Computed values

According to r2SCAN, ScLaP2 in R-3m, no. 166 has an energy above hull (E_hull) of 69 meV per atom, an E_coh of 5.37 eV per atom, a D(EF) of 0.08 per eV per atom, an unrenormalized Sommerfeld coefficient γ0 of 0.80 mJ/(mol K²) and a theoretical density of 4.41 g/cm3.

According to r2SCAN, Pt7Sb alloyed with Pb at 1 of 3 Sb positions has an excess volume relative to the pure elements of -7.58 %, a ΔfH of -0.0841 eV/atom and a decomposition energy (compound minus competing phases) of 0.021 eV/atom.